First-principles data

Formula	Symmetry	Case	Method	Result
monoclinic Ca₂NbMoO₆	P2₁/c	evaluated at temperature T = 300 K	r2SCAN+U	phonon frequency below which 50% of the heat is carried 79 cm-1; phonon frequency below which 90% of the heat is carried 219 cm-1
monoclinic Sr₂GaGeP	P2₁/m	-	r2SCAN+rVV10	B0 40 GPa
orthorhombic ordered Hf₀.₇₅Zr₀.₂₅	Imm2	-	DFT (r2SCAN)	elastic shear modulus 56.6 GPa; Young's modulus E 144 GPa; Poisson ratio 0.27; density ρ 11.5 g cm⁻³; incompressibility K 107 GPa; universal anisotropy 0.02
Fe3Sc2GaO9	P-3c1	-	r2SCAN+U	elastic shear modulus 77 GPa; Young's modulus E 203 GPa